First-principles data

At the PBE+U level, K2Cr2MnO7 in #4 shows a unit cell volume (24 atoms) of 421.9 Å³ and a volume per atom of 17.58 Å³.

According to PBE, rhombohedral lead zirconate in #160 has a unit cell volume (hexagonal axes) of 224.4 Å³ and a number of atoms in the cell of 15.

At the MACE-MPA-0 (machine-learned potential) level, ZrNi6Al in P4/mmm shows a unit cell volume (8 atoms) of 98.53 Å³ and a volume per atom of 12.32 Å³.

At the r2SCAN level, Nb3O7 in C2/m shows a unit cell volume of 838.2 Å³ and a number of atoms in the cell of 60.

At the r²SCAN+U level, Ta2MoO6 in #12 shows a unit cell volume of 240.3 Å³, a number of atoms in the cell of 18 and a volume per atom of 13.35 Å³.

At the HSEsol level, Ag8In8SbTe7S7At in P1 shows a unit cell volume of 924.2 Å³, a number of formula units Z of 1 and a volume per atom of 28.88 Å³.

According to HSE06, Ba3GeSn2O9 in #164 has a unit cell volume (Z = 1) of 198.4 Å³.

At the PET-OMAD-S (machine-learned potential) level, Zr2MoRh in #225 shows a unit cell volume of 278.5 Å³, a number of atoms in the cell of 16 and a volume per atom of 17.41 Å³.

At the PET-OMat-S (machine-learned potential) level, Cs3KTa2Cl12 in P-4m2 shows a unit cell volume of 581.0 Å³, a number of atoms in the cell of 18 and a volume per atom of 32.28 Å³.

According to PBE, HfTi3S2O6 in #12 has a unit cell volume of 312.9 Å³, a number of formula units Z of 2 and a volume per atom of 13.04 Å³.

At the PBE level, RuNiGe4 in R-3m shows a unit cell volume (hexagonal axes, 18 atoms) of 303.4 Å³.

According to HSE06, CsAuO in #139 has a unit cell volume (24 atoms) of 662.8 Å³ and a volume per atom of 27.62 Å³.

At the PBE level, ScGaGe in #194 shows a unit cell volume (Z = 2) of 110.2 Å³.

At the HSE06+D3 level, HfS2I2 in #2 shows a unit cell volume (10 atoms) of 312.3 Å³ and a volume per atom of 31.23 Å³.

According to HSE06, Y2Mg7S10 in #2 has a unit cell volume (Z = 1) of 372.4 Å³.

At the PET-MAD-S 1.6 (machine-learned potential) level, RuAu3 in #65 shows a unit cell volume of 132.1 Å³ and a number of formula units Z of 2.